compound & space group & functional & band gap calculated with the r2SCANh hybrid functional [eV] & offset of the lowest direct bandgap above the fundamental bandgap with the r2SCANh hybrid functional [eV] \\
\hline
Co2GeS4 & I-42m & r2SCANh & 2.43 & 0.10 \\
RuCrSrBaO6 & #186 & r2SCANh & 1.70 & 0.07 \\